DFT results

r2SCAN+rVV10 run on Nb2B3(010) on BaSnF6(11-20) (remark: this method failed a lab check: work of separation) finished: work per unit area to separate the interface into two free surfaces = 2.43 J/m2
r2SCAN+rVV10 run on Sb2Te(0001) on Bi2O2Se(103) (remark: this method failed a lab check: work of separation) finished: work per unit area to separate the interface into two free surfaces = 0.432 J/m2
r2SCAN+rVV10 run on GeSe(100) on MgS(100) finished: work per unit area to separate the interface into two free surfaces = 0.385 J/m2, shortest interatomic distance across the interface = 3.05 Å, interface dipole Δ = 0.160 eV
r2SCAN+rVV10 run on Co2Al9(001) on LuRh2(111) finished: work per unit area to separate the interface into two free surfaces = 4.48 J/m2, shortest interatomic distance across the interface = 2.34 Å, ΔΦ (Co2Al9 relative to LuRh2) = -1.09 eV
r2SCAN+rVV10 run on bilayer SrHI finished: energy per unit area required to separate the layers = 0.25 J/m2, interlayer shear force constant per unit area = 24.5 GPa/nm, interlayer gap d_gap (nucleus to nucleus) = 2.903 Å
r2SCAN+rVV10 run on Fe(110) on Y2O3(110) (bixbyite structure) (remark: this method failed a lab check: a work of adhesion's change between two substrates) finished: reversible work per unit area to separate the interface into two free surfaces = 1.64 J/m2, adhesion energy W_ad (capped at twice the metal's surface energy) = 1.64 J/m2, contact angle (CA) = 115 °
r2SCAN+rVV10 run on Fm-3m SrF2(111) on R-3m Ba2NF(01-12), fit 2 finished: work per unit area to separate the interface into two free surfaces = 0.249 J/m2, shortest interatomic distance across the interface = 2.97 Å, interface dipole Δ = -0.380 eV
r2SCAN+rVV10 run on RuAl(110) on Cu3Al(001) finished: work per unit area to separate the interface into two free surfaces = 3.83 J/m2, shortest interatomic distance across the interface = 2.30 Å, ΔΦ (RuAl relative to Cu3Al) = 0.01 eV
r2SCAN+rVV10 run on Sr3V2O8(0001) on AlGaAs2(100) [zincblende (110)] finished: work per unit area to separate the interface into two free surfaces = 0.741 J/m2, shortest interatomic distance across the interface = 1.80 Å, interface dipole Δ = -2.89 eV
r2SCAN+rVV10 run on Ge(110) on BaCu4S3(011) finished: work per unit area to separate the interface into two free surfaces = 1.17 J/m2, shortest interatomic distance across the interface = 2.28 Å, interface dipole Δ = 0.73 eV
r2SCAN+rVV10 run on P63/mmc Ti2AlC(0001) on P31c Si3N4(10-10) (remark: this method failed a lab check: work of separation) finished: work per unit area to separate the interface into two free surfaces = 4.75 J/m2
r2SCAN+rVV10 run on NiMnSb(111) on BaMg2P2(0001) (remark: this method failed a lab check: work of separation) finished: work per unit area to separate the interface into two free surfaces = 2.03 J/m2